DFT results

According to DFT (LDA), Hf3VB8 (#191) has a magnetic moment of 0.00 μB/formula unit.
At the r²SCAN+rVV10 level, CsBaAs (#216) shows a total spin moment per formula unit of 0.00 μB.
According to DFT (r2SCAN), CePdAs (#194) (remark: the magnetic order is undecided) has a total spin moment of 1.01 μB/formula unit.
According to DFT (r2SCAN), LaCu2P2 (#139) has a net moment of 0.00 μB/formula unit.